DFT results

When HfRuC (P-62m) is calculated with DFT-r2SCAN, the energy above hull (E_hull) is 385 meV per atom, the cohesive energy per atom is 7.10 eV per atom, the total DOS at the Fermi energy is 0.43 per eV per atom, the Sommerfeld parameter γ from the bare DOS at EF is 3.03 mJ/(mol K²), the D_calc is 13.04 g cm⁻³ and the DFT+SOC formation energy is -0.338 eV per atom. When Hf3PdAl3 (Cmcm) is calculated with DFT-r2SCAN, the energy above hull (E_hull) is 84 meV per atom, the cohesive energy per atom is 5.38 eV per atom, the total DOS at the Fermi energy is 0.49 per eV per atom, the Sommerfeld parameter γ from the bare DOS at EF is 8.05 mJ/(mol K²), the D_calc is 9.41 g cm⁻³ and the DFT+SOC formation energy is -0.526 eV per atom. When CaLaIr2Al (Imm2) is calculated with DFT-r2SCAN, the energy above hull (E_hull) is 0.0 meV per atom, the cohesive energy per atom is 5.56 eV per atom, the total DOS at the Fermi energy is 0.54 per eV per atom, the Sommerfeld parameter γ from the bare DOS at EF is 6.30 mJ/(mol K²), the D_calc is 9.18 g cm⁻³ and the DFT+SOC formation energy is -0.775 eV per atom. We ran DFT-PBEsol on reidite (ZrSiO4) (I41/a) and found that its mean coefficient of linear thermal expansion at T = 300 K is 4.338 ×10⁻⁶ K⁻¹, its macroscopic Grüneisen parameter at 300 K is 1.109, its Cp (300 K) is 100.32 J/(mol K) and its 298.15 K entropy is 79.32 J/(mol K). As measured, ZrSiO4 (phase not stated) has a linear thermal expansion coefficient of 4.5 10⁻⁶/K (293 to 973 K, mean) and a heat capacity of 98.7 J/(mol K) (298 K). As measured, ZrSiO4 (zircon, I41/amd) has a Grüneisen parameter of 0.99 (from thermal expansion, bulk modulus and specific heat, from elastic constants) and a standard entropy of 84 J/(mol K) (298 K). We ran DFT-r2SCAN on Sc3Zr3CuTe2 (P-62m) and found that its energy above hull (E_hull) is 44 meV per atom, its cohesive energy per atom is 4.79 eV per atom, its total DOS at the Fermi energy is 0.62 per eV per atom, its Sommerfeld parameter γ from the bare DOS at EF is 13.05 mJ/(mol K²), its D_calc is 6.30 g cm⁻³ and its DFT+SOC formation energy is -0.609 eV per atom. We ran PBEsol+DMFT on NbRu2Al6 (Fmmm) and found that its γ is 27.981 mJ/(mol K²). We ran DFT-r2SCAN on YScAl2 (P4/mmm) and found that its energy above hull (E_hull) is 35 meV per atom, its cohesive energy per atom is 4.28 eV per atom, its total DOS at the Fermi energy is 0.39 per eV per atom, its Sommerfeld parameter γ from the bare DOS at EF is 3.64 mJ/(mol K²) and its D_calc is 3.67 g cm⁻³. When Mg4CuGa5 (I4) is calculated with DFT-r2SCAN, the energy above hull (E_hull) is 100 meV per atom, the cohesive energy per atom is 2.57 eV per atom, the total DOS at the Fermi energy is 0.26 per eV per atom, the Sommerfeld parameter γ from the bare DOS at EF is 6.0 mJ/(mol K²) and the D_calc is 4.42 g cm⁻³. When MgCd2O3 (Cc) is calculated with DFT-r2SCAN, the entropy of lattice vibrations at 50 K is 18.0 J/(mol K), the entropy of lattice vibrations at 100 K is 48.0 J/(mol K), the entropy of lattice vibrations at 200 K is 101.4 J/(mol K), the entropy of lattice vibrations at 298 K is 145.2 J/(mol K), the entropy of lattice vibrations at 600 K is 238.2 J/(mol K) and the entropy of lattice vibrations at 1000 K is 312.0 J/(mol K). When ScTa2Ir9 (P4/mmm) is calculated with DFT-r2SCAN, the energy above hull (E_hull) is 0.0 meV per atom, the cohesive energy per atom is 7.75 eV per atom, the total DOS at the Fermi energy is 0.52 per eV per atom, the Sommerfeld parameter γ from the bare DOS at EF is 14.6 mJ/(mol K²), the D_calc is 19.86 g cm⁻³ and the DFT+SOC formation energy is -0.734 eV per atom. When TaNiB (Cmcm) (at 8 GPa) is calculated with PBEsol+DMFT, the γ is 2.910 mJ/(mol K²). We ran DFT-r2SCAN on Cu25Nb18.8Ni18.8Ti18.8Zr18.8 glass (remark: a learned potential made the glass) and found that its phonon entropy at 300 K is 4.15 k_B per atom and its ZPE is 30.2 meV per atom.